Simulation summary

orthorhombic LiVO(PO₄) (absolute temperature 600 K) was studied in r2SCAN+U, where its cubic forces at classical thermal displacements percent of harmonic equals 20, its four phonon percent of heat carrying phonons scattering equals 20 and its tunnelling percent of conductivity equals 38.
Within rVV10, a 2D form of ZrSnS₃Se [Pmn2₁] (2L) is found to have a cleavage energy of 0.37 J/m².
Sn₂CdO₂I₂ [C2/m] (constrained to the Pb₂CdO₂I₂ lattice) was studied in rVV10, where its bulk modulus equals 25 GPa.
Sr₇Y₆SF₃₀ [R3̄] was studied in DFT-r2SCAN, where its mean phonon frequency (Sr) equals 135 cm-1, its mean phonon frequency (Y) equals 197 cm-1, its mean phonon frequency (S) equals 245 cm-1 and its mean phonon frequency (F) equals 276 cm-1.
BaPt2Ni [R-3m] was studied in MACE-MPA-0 (machine-learned potential), where its elastic constant C44 equals 11.07 GPa and its Poisson's ratio (Hill average) equals 0.312.
Within r2SCAN+rVV10, SrMg(110) (Pm3̄m) deposited on Y₂O₃(110) (Ia3̄) (remark: this method failed a lab check: work of separation) is found to have a work of separation of 1.13 J/m².
Within DFT-PBEsol, ZrNb₂WP₄ [Pmm2] (constrained to the TaNb₂WP₄ lattice) is found to have an electron-phonon coupling constant λ of 0.192 and an electrons' mean free path at 300 K of 8.210 nm.
Within DD-RSH-CAM, CaMgAl₄C₄ [P3̄m1] is found to have a theoretical excess of the least direct gap over the band gap by DD-RSH-CAM of 0.97 eV.
Within r2SCAN+U, KFeF₄ [Cmcm] is found to have a bulk modulus of 50 GPa.
La₂Rh₄Sn₃As [P4̄m2] was studied in DFT-r2SCAN, where its formation energy equals -0.84 eV per atom.
Within r2SCAN+U+rVV10, CrV3O10 [P-4m2] is found to have a log moment slope with log volume of -0.12 and a hydrostatic bulk modulus of 52.0 GPa.
TaSiN₃ [Pc] was studied in DFT-r2SCAN, where its formation energy equals -1.18 eV per atom.
Within DFT-r2SCAN, SrY₂IrO₆ [P2₁/c] is found to have an electrons per atom (filled shells, Y 4d) of 1.2, a band centre from the valence band top (filled shells, Y 4d) of -4.18 eV, an electrons per atom (filled shells, Ir 5d) of 6.7, a band centre from the valence band top (filled shells, Ir 5d) of -3.27 eV, an electrons per atom (filled shells, O 2p) of 5.0 and a band centre from the valence band top (filled shells, O 2p) of -3.73 eV.
Within DFT-PBEsol, TmHg (110) [Pm3̄m] (d_slab = 10.4 Å) is found to have a mean distance to the nearest neighbour of 3.130 Å, a distance between the film's outermost nuclei of 7.791 Å and a shortest distance between two atoms of 3.119 Å.
Within DFT-r2SCAN, ZrMn₂Ga₅ [I4/mmm] is found to have a volume of 15.5 Å³ per atom.
BeSiN₂ [P3m1] was studied in r2SCAN+rVV10 (remark: doubtful: it includes the strain energy of another functional's geometry), where its energy relative to the Pna21 order equals 177.9 meV/atom.
Within rev-vdW-DF2, Ga substituting for Si (site 3 of 4) in SiO2 [P21/c] (1 in 16) (remark: doubtful: it includes the strain energy of another functional's geometry) is found to have a substitution energy of 5.82 eV.
ScNbCo₂Bi₂ [Pmn2₁] was studied in DFT-r2SCAN, where its rms displacement at 298 K (Sc, a) equals 0.073 Å, its rms displacement at 298 K (Sc, b) equals 0.078 Å, its rms displacement at 298 K (Sc, c) equals 0.076 Å, its rms displacement at 298 K (Nb, a) equals 0.068 Å, its rms displacement at 298 K (Nb, b) equals 0.064 Å and its rms displacement at 298 K (Nb, c) equals 0.064 Å.
ZnTe/InAs0.5P0.5 on GaSb(110) was studied in HSE06 + SOC (remark: this method failed a lab check: barrier for electrons), where its electron barrier from the first layer into the second equals -1.43 eV.
SrZrWO₆ [P3̄1c] was studied in DFT-r2SCAN, where its rms displacement at 298 K (O, c) equals 0.100 Å and its rms displacement at 298 K (O, perpendicular to c) equals 0.104 Å.
Sr7H12Cl2 [P-6] (at 300 K) was studied in DFT-r2SCAN, where its frequency below which heat is carried in 100 nm grains (50%) equals 82 cm-1 and its frequency below which heat is carried in 100 nm grains (90%) equals 125 cm-1.
Within PET-OMat-S (machine-learned potential), ErAl₂ [P6/mmm] is found to have a lowest optical phonon at the zone centre (negative if imaginary) of 151.7 cm⁻¹.
KCdPaCl₆ [P3̄1c] was studied in r2SCAN+rVV10, where its site moments (Cd) equals 0.34 μB and its site moments (Pa) equals 1.05 μB.
MgVAsO₆ [P3̄1c] was studied in DFT-HSE06, where its theoretical band gap equals 2.81 eV.